Simulation summary

Task: estimate the r2SCAN with HSE06 band edges result for N replacing Se (N(Se)) in cubic Zn3BeSe4 (P-43m) (growth conditions giving the lowest defect formation energy).
Answer: defect formation enthalpy with the Fermi energy at midgap 2.15 eV

Q: What does r2SCAN with HSE06 band edges give for Zr replacing Y (Zr(Y)) in tetragonal Ba3Y2O6 (I4/mmm) (growth conditions giving the lowest defect formation energy)?
A: The defect formation enthalpy with the Fermi energy at midgap is -1.31 eV.